Simulation summary

formula & symmetry & case & method & ΔE vs. competing-phase mixture (BEEF-vdW) [meV per atom] \\
\hline
Ba$_{2}$BiNbO$_{6}$ & R$\bar{3}$ & compare: mixture & BEEF-vdW against the same mixture relaxed again & 20 \\